Calculated properties

Compound & Space group & System & Method & Remark & Formation energy [eV] \\
\hline
HfCrAlC & P-6m2 & neutral Hf vacancy, 32-atom cell, from the pure elements & HSE & doubtful: it includes the strain energy of another functional's geometry & 4.9 \\